First-principles data

CdNi4Zr (space group F-43m); DFT-r2SCAN; energy above hull 0.0 meV/atom; cohesive energy 4.57 eV/atom; states at Fermi level 0.59 per eV per atom; unenhanced Sommerfeld coefficient 8.28 mJ/(mol K²); density 9.13 g/cm³
La6CoAu2 (space group P21/c); DFT-r2SCAN; energy above hull 32 meV/atom; cohesive energy 4.31 eV/atom; states at Fermi level 0.90 per eV per atom; unenhanced Sommerfeld coefficient 19.17 mJ/(mol K²); density 7.59 g/cm³; formation energy with spin-orbit coupling -0.424 eV/atom
AsNi2Sn (space group Pmmn); DFT-r2SCAN; energy above hull 0.0 meV/atom; cohesive energy 4.14 eV/atom; states at Fermi level 0.62 per eV per atom; unenhanced Sommerfeld coefficient 5.84 mJ/(mol K²); density 8.38 g/cm³; formation energy with spin-orbit coupling -0.283 eV/atom
As2Sr (space group Imma); r2SCAN+rVV10; energy above hull 112 meV/atom; cohesive energy 3.52 eV/atom; states at Fermi level 0.24 per eV per atom; unenhanced Sommerfeld coefficient 1.68 mJ/(mol K²); density 5.01 g/cm³
Ba3CmSe7 (space group Imm2); r2SCAN+rVV10; energy above hull 77 meV/atom; cohesive energy 4.45 eV/atom; states at Fermi level 0.51 per eV per atom; unenhanced Sommerfeld coefficient 1.46 ×10⁻⁴ k_B/K per atom; density 5.87 g/cm³; net moment 6 μB per formula unit
FeGe2 (space group C2/m); DFT-r2SCAN; energy above hull 166 meV/atom; cohesive energy 4.01 eV/atom; states at Fermi level 0.26 per eV per atom; unenhanced Sommerfeld coefficient 1.86 mJ/(mol K²); density 7.57 g/cm³; vs experiment: FeGe2 (tetragonal, I4/mcm): density 7.7 g/cm³
Ag6AuZn2 (space group C2/m); DFT-r2SCAN; energy above hull 15 meV/atom; cohesive energy 2.68 eV/atom; states at Fermi level 0.26 per eV per atom; unenhanced Sommerfeld coefficient 5.49 mJ/(mol K²); density 10.84 g/cm³; formation energy with spin-orbit coupling -0.057 eV/atom
As3Zr4 (space group I-43d); DFT-r2SCAN; energy above hull 62 meV/atom; cohesive energy 5.66 eV/atom; states at Fermi level 0.62 per eV per atom; unenhanced Sommerfeld coefficient 10.22 mJ/(mol K²); density 7.20 g/cm³
SrPtAuSb2 (space group P21/m); DFT-r2SCAN; energy above hull 45 meV/atom; cohesive energy 3.96 eV/atom; states at Fermi level 0.27 per eV per atom; unenhanced Sommerfeld coefficient 3.15 mJ/(mol K²); density 9.83 g/cm³; formation energy with spin-orbit coupling -0.754 eV/atom
AlInSr4 (space group P-1); DFT-r2SCAN; energy above hull 59 meV/atom; cohesive energy 2.45 eV/atom; states at Fermi level 0.42 per eV per atom; unenhanced Sommerfeld coefficient 5.88 mJ/(mol K²); density 3.27 g/cm³
K2U2TiS6 (space group C2/m); r2SCAN+rVV10; energy above hull 53 meV/atom; cohesive energy 5.10 eV/atom; states at Fermi level 0.31 per eV per atom; unenhanced Sommerfeld coefficient 8.1 mJ/(mol K²); density 4.54 g/cm³; formation energy with spin-orbit coupling -1.718 eV/atom
Ba2NiRuGa6 (space group R-3m); DFT-r2SCAN; energy above hull 48 meV/atom; cohesive energy 3.68 eV/atom; states at Fermi level 0.27 per eV per atom; unenhanced Sommerfeld coefficient 6.4 mJ/(mol K²); density 6.60 g/cm³
C2Co7La3 (space group R-3m); DFT-r2SCAN; energy above hull 151 meV/atom; cohesive energy 4.98 eV/atom; states at Fermi level 0.35 per eV per atom; unenhanced Sommerfeld coefficient 9.8 mJ/(mol K²); density 8.72 g/cm³
CN2O2Ti5 (space group R-3m); DFT-r2SCAN; energy above hull 45 meV/atom; cohesive energy 6.71 eV/atom; states at Fermi level 0.51 per eV per atom; unenhanced Sommerfeld coefficient 12.0 mJ/(mol K²); density 5.30 g/cm³
CuRhSn4 (space group I41/amd); DFT-r2SCAN; energy above hull 33 meV/atom; cohesive energy 3.90 eV/atom; states at Fermi level 0.33 per eV per atom; unenhanced Sommerfeld coefficient 4.68 mJ/(mol K²); density 8.24 g/cm³; formation energy with spin-orbit coupling -0.166 eV/atom
Co8Ni (space group I4/mmm); DFT-r2SCAN; energy above hull 18 meV/atom; cohesive energy 4.71 eV/atom; states at Fermi level 0.75 per eV per atom; unenhanced Sommerfeld coefficient 15.84 mJ/(mol K²); density 9.04 g/cm³